First-principles data

Within r2SCAN+rVV10, In$_{2}$SbPo$_{2}$ [P$\bar{3}$m1] is found to have a cell volume of 373.9 Å³, a number of formula units Z of 2 and a volume per atom of 37.39 Å³.
CuTaN$_{2}$ [P4/mmm] was studied in rMS-RPBEl, where its cell volume equals 40.40 Å³ and its number of atoms in the cell equals 4.
InGaSeTe [P$\bar{3}$m1] was studied in r2SCAN+rVV10, where its cell volume equals 239.4 Å³, its number of formula units Z equals 2 and its volume per atom equals 29.92 Å³.
Hf$_{2}$Zr$_{2}$C$_{3}$P [R$\bar{3}$m] was studied in PBEsol, where its cell volume (hexagonal axes) equals 329.8 Å³ and its number of formula units Z equals 3.
W$_{3}$GeSi$_{5}$ [Fmm2] was studied in r2SCAN, where its cell volume equals 493.2 Å³, its number of formula units Z equals 4 and its volume per atom equals 13.70 Å³.
Within r2SCAN+rVV10, PdPtTe3 [R-3m] is found to have a cell volume (hexagonal axes, Z = 6) of 714.3 Å³.
Ag$_{5}$Pd [P$\bar{6}$2m] was studied in PBEsol, where its cell volume equals 97.64 Å³, its number of formula units Z equals 1 and its volume per atom equals 16.27 Å³.
Sc3Pt2 [P-3m1] was studied in r2SCAN, where its cell volume (Z = 1) equals 101.4 Å³.
Ge$_{2}$C$_{3}$ [R$\bar{3}$m] was studied in GFN1-xTB (tight binding), where its cell volume (hexagonal axes) equals 334.8 Å³ and its number of atoms in the cell equals 30.
Gd5ScTeO12 [P1, No. 1] was studied in PBEsol, where its cell volume (Z = 1) equals 257.3 Å³.
EuHg [Pm$\bar{3}$m] was studied in PBEsol, where its cell volume (Z = 1) equals 54.70 Å³ and its volume per atom equals 27.35 Å³.
Within TPSS, TiIn [Pmma] is found to have a cell volume (Z = 2) of 75.66 Å³.
Within PBEsol, BaSrAu$_{2}$ [P4/mmm] is found to have a cell volume (4 atoms) of 112.9 Å³.
Within r2SCAN, Ag2CuAl4 [R-3m] is found to have a cell volume (hexagonal axes) of 339.6 Å³ and a number of atoms in the cell of 21.
KPbLaSe$_{3}$ [Cmcm] was studied in r2SCAN, where its cell volume equals 742.3 Å³ and its number of formula units Z equals 4.
YZnAsO [R$\bar{3}$m] was studied in r2SCAN, where its cell volume (hexagonal axes, 24 atoms) equals 417.8 Å³.
Within r2SCAN+D4, P$_{2}$O$_{2}$F$_{4}$ [Cm] is found to have a cell volume of 243.4 Å³ and a number of atoms in the cell of 16.
Mg$_{2}$ZnCdSe$_{4}$ [Cm] was studied in PET-OMat-S (machine-learned potential), where its cell volume equals 428.7 Å³, its number of formula units Z equals 2 and its volume per atom equals 26.79 Å³.
Cs$_{2}$Li$_{2}$SeTe [P4mm] was studied in MS-PBEl, where its cell volume equals 203.5 Å³ and its number of formula units Z equals 1.
AlMo7O12 [R-3] was studied in r2SCAN+U, where its cell volume (hexagonal axes) equals 1384 Å³ and its number of atoms in the cell equals 120.
Within r2SCAN+rVV10, C$_{22}$H$_{16}$O$_{2}$ [Pc] is found to have a cell volume of 751.2 Å³, a number of atoms in the cell of 80 and a volume per atom of 9.390 Å³.
Within PBEsol, Ti$_{2}$CoNiSi$_{2}$ [Amm2] is found to have a cell volume (36 atoms) of 456.1 Å³ and a volume per atom of 12.67 Å³.
V$_{3}$Si$_{4}$As$_{2}$ [C222] was studied in PET-MAD-S 1.6 (machine-learned potential), where its cell volume (18 atoms) equals 237.4 Å³.
InGeTe [P3m1] was studied in r2SCAN+rVV10, where its cell volume equals 78.63 Å³, its number of formula units Z equals 1 and its volume per atom equals 26.21 Å³.